DFT results

Compound & Space group & Theory & Result \\
\hline
hexagonal AlNbZr & #194 & hybrid DFT (HSE06) & unit cell volume (Z = 2) 111.6 Å³ \\
orthorhombic AlIn₂Ca₃ & #65 & PET-MAD-S 1.6 (machine-learned potential) & unit cell volume (Z = 2) 328.9 Å³ \\
orthorhombic Mo₅Cu & #65 & DFT (r2SCAN) & cell volume 182.2 Å³; number of formula units Z 2 \\
monoclinic Au₂Sr₄O & #11 & MACE-MPA-0 (machine-learned potential) & cell volume 457.3 Å³; number of atoms in the cell 14 \\
lawrencite (FeCl₂) & - & DFT (PBEsol) & unit cell volume (hexagonal axes) 188.1 Å³; number of atoms in the cell 9; volume per atom 20.90 Å³ \\
tetragonal Al₅Co₂Ta & #139 & DFT (r2SCAN) & volume of the conventional unit cell 215.0 Å³; number of atoms in the cell 16; volume per atom 13.44 Å³ \\
ScCoAl5 & P4/mmm & DFT (r2SCAN) & unit cell volume 111.6 Å³; number of atoms in the cell 7; volume per atom 15.95 Å³ \\
cubic Ru₂NbTi & #225 & DFT (r2SCAN) & unit-cell volume 242.0 Å³; number of atoms in the cell 16 \\
tetragonal Al₈Cu₄Y & #139 & DFT (r2SCAN) & cell volume 389.0 Å³; number of formula units Z 2 \\
ThTiI6 & R-3 & r2SCAN+rVV10 & conventional cell volume (hexagonal axes) 954.0 Å³; number of atoms in the cell 24 \\
tetragonal BiIn & #129 & r2SCAN+D3(BJ) & unit cell volume (4 atoms) 122.0 Å³; volume per atom 30.50 Å³ \\
tetragonal AgCuP₂N₄ & #82 & DFT (PBEsol) & unit cell volume (Z = 2) 163.4 Å³ \\